Calculated properties

Task: estimate the r2SCAN+U result for VO2(M1).
Answer: ΔG_OH* 0.86 eV, overpotential for the oxygen evolution reaction (OER) 1.52 V, ΔG_O* − ΔG_OH* 0.72 eV and distance of the descriptor ΔG(*O) − ΔG(*OH) from 1.6 eV 0.88 eV